HfPt9Zn2 [P4/mmm]; r²SCAN; nearest-neighbour bond length d(Pt–Zn): 2.72 Å; first-neighbor distance r(Pt–Pt): 2.76 Å; nearest-neighbour bond length d(Hf–Pt): 2.79 Å
Nb5W4Mo [P4/mmm]; r²SCAN; nearest-neighbour bond length d(Nb–Mo): 2.79 Å; nearest-neighbour bond length d(Nb–W): 2.79 Å